DFT results

Q: What does r2SCAN meta-GGA give for Li₇Nb₇O₈S₆ (P3)?
A: The calculated density is 4.73 g/cm3 and the energy relative to competing phases is 60 meV atom⁻¹.

Q: What does r²SCAN, of the electrons alone, at long wavelengths give for NaAsF6 (P312)?
A: The index of refraction is 1.364 and the optical birefringence is 0.001.

Q: What does r2SCAN meta-GGA give for hexagonal Ag₂O (constrained to the Ag₂F lattice)?
A: The ρλ perpendicular to the c-axis is 11.80 10⁻¹⁶ Ω m² and the out-of-plane (c-axis) ρλ product is 13.74 10⁻¹⁶ Ω m².

Task: estimate the DFT (PBEsol) result for Ba₆In₂NF (Fm-3m) ([001] axis strained uniaxially by -2.4%).
Answer: calculated density 5.465 g/cm3, average nearest-neighbor distance 2.904 angstrom, minimum first-shell distance around Ba 2.626 angstrom, maximum first-shell bond length around barium 2.872 angstrom and strain averaged over the two transverse directions 0.830 %